DFT results

Q: What does r2SCAN+rVV10 give for tetragonal BiRhSr2N (space group P4/mmm)?
A: The C_abs/V of a small sphere in water (400–700 nm) is 23 μm²/μm³ and the C_abs/V of a small sphere in water (700–1350 nm) is 8.9 μm²/μm³.

Q: What does r²SCAN give for tetragonal Al4Ag8Sc (space group I4/mmm)?
A: The C_abs/V of a small sphere in water (400–700 nm) is 17 μm²/μm³ and the C_abs/V of a small sphere in water (700–1350 nm) is 4.5 μm²/μm³.

Q: What does r²SCAN give for tetragonal FeMoTi2 (space group P4/mmm)?
A: The C_abs/V of a small sphere in water (400–700 nm) is 12 μm²/μm³ and the C_abs/V of a small sphere in water (700–1350 nm) is 4.1 μm²/μm³.

Q: What does r²SCAN give for CaZnSi (space group Pnma)?
A: The C_abs/V of a small sphere in water (400–700 nm) is 9.5 μm²/μm³ and the C_abs/V of a small sphere in water (700–1350 nm) is 2.2 μm²/μm³.